DFT results

Task: estimate the r2SCAN+U result for potassium chromium trifluoride (C2/m).
Answer: volume of the unit cell (20 atoms) 291.0 Å³

Task: estimate the r²SCAN result for Ga2Ca (R-3m).
Answer: volume of the unit cell (hexagonal axes, 9 atoms) 222.6 Å³